Q: What does r2SCAN with spin–orbit coupling give for trigonal HgAsP (P3m1) (remark: The undoped crystal's own electrons and holes change the coefficient by 10 μV/K or more up to 10¹⁹ per cm³ at 600 K and up to 10¹⁹ at 900 K, and the second set's often at heavier doping and lower temperature too. Those values, of which some even have their sign reversed, hang on the gap, and on giving electrons and holes the same relaxation time. r2SCAN usually makes a gap too narrow. HSE06 gives these bands a gap of 0.61 eV)?
A: The thermoelectric power of the undoped crystal at 300 K with density-of-states scattering is -674 uV/K, the thermoelectric power of the undoped crystal at 600 K with density-of-states scattering is -329 uV/K and the thermoelectric power of the undoped crystal at 900 K with density-of-states scattering is -207 uV/K.

Task: estimate the r2SCAN result for trigonal CaAl2Si2 (P-3m1).
Answer: EFG tensor eigenvalue V_zz for Ca -0.06 ×10²¹ V/m², η_Q(Ca) 0.00, Ca quadrupolar coupling constant C_Q (absolute value) 0.064 MHz, highest-frequency Ca NQR line 0.014 MHz, EFG tensor eigenvalue V_zz for Al 0.39 ×10²¹ V/m² and η_Q(Al) 0.00

Q: What does r2SCAN+rVV10 with HSE06 band edges give for ML antimonene supported on VTe2 (remark: this method failed a lab check: a barrier's change between two contacts, against spectra)?
A: The Schottky barrier Φ_n is 1.238 eV and the Schottky barrier Φ_p is 0.231 eV.

Q: What does r2SCAN+D3(BJ) give for Nb2Sn3S10 (C2/m) (+4.5% shear strain between [010] and [100]) (remark: doubtful)?
A: The hole effective mass (harmonic mean over directions) is 1.008 m₀.

Task: estimate the r2SCAN+rVV10 result for tetragonal MgZr5Sb2 (P-4m2).
Answer: density 6.88 g cm⁻³, E_compound − E_competing phases 145 meV/atom, cohesion energy 5.10 eV atom⁻¹ and electronic density of states at the Fermi level N(E_F) 0.71 per eV per atom

Q: What does r2SCAN give for the XPS Cu 2p signal of orthorhombic YCuS2 (Pnma) (reference: copper, in space group 225)?
A: The binding energy below the valence band edge is 932.27 eV, the core-level shift is -0.43 eV, the initial-state CLS is -1.44 eV and the core-hole screening contribution to the binding energy shift is 1.01 eV.

Task: estimate the r2SCAN result for orthorhombic Sc5Ga2Ge2 (Cmce).
Answer: Ga–Ga nearest-neighbor distance 2.53 angstrom, NN Sc–Ge separation 2.80 angstrom and NN Sc–Ga separation 2.85 angstrom

Q: What does optB86b-vdW give for rhombohedral GeSi5 (R32) (remark: doubtful: it includes the strain energy of another functional's geometry)?
A: The ΔE_f is 0.0 eV atom⁻¹.

Task: estimate the r2SCAN result for monoclinic In7GaO12 (C2/c) (at 300 K).
Answer: frequency at which the normalised accumulated lattice thermal conductivity reaches 50% 56 cm-1 and frequency at which the normalised accumulated lattice thermal conductivity reaches 90% 122 cm-1

Task: estimate the PBEsol result for tetragonal Ru5Ge2Si3 (P4/mmm).
Answer: cell volume per atom 13 Å³ per atom

Task: estimate the r2SCAN+rVV10 result for monoclinic Rb3Cr2PuSe6 (C2/m).
Answer: hole eff. mass (17° from [101]) 4.3 m₀, hole eff. mass (7° from [10−1]) 14 m₀ and effective hole mass parallel to b 14 m₀

Task: estimate the r2SCAN result for orthorhombic LaNi2In (Pmma).
Answer: percent change in lattice parameter a per 1% change in volume 0.38, percent change in lattice parameter b per 1% change in volume 0.21 and per cent change in c-axis length for a unit-cell volume change of 1 per cent 0.41

Q: What does r2SCAN+rVV10 give for MnRuBr6 (C2/m) (on the lattice of CuRuBr6)?
A: The DOS near E_F (about ±0.2 eV) is 0.404 states/eV per atom, the DOS spin polarization near E_F is -13.61 % and the max. atomic spin moment m_s is 4.375 μ_B.

Task: estimate the r2SCAN result for tetragonal NaZr6AlBi (P4/nmm).
Answer: rigidity modulus 25 GPa and Young modulus 66 GPa

Q: What does HSE06 give for C on Zr's site in amorphous ZrO2 (mean over sites) (remark: this method missed its lab check; a learned potential made the glass; only 1 of 6 sites gave a value)?
A: The unrelaxed charge transition level from E_VBM, -1 → -2 in the -1 geometry is 5.36 eV and the vertical CTL (-1 → -2) depth from the CBM is -0.22 eV.

Task: estimate the r2SCAN result for V2Ni6Pd (C2/m).
Answer: EFG tensor eigenvalue V_zz for V 1.19 ×10²¹ V/m², η_Q(V) 0.01, V quadrupolar coupling constant C_Q (absolute value) 1.49 MHz, highest-frequency V NQR line 0.320 MHz, EFG tensor eigenvalue V_zz for Pd -10.3 ×10²¹ V/m² and η_Q(Pd) 0.24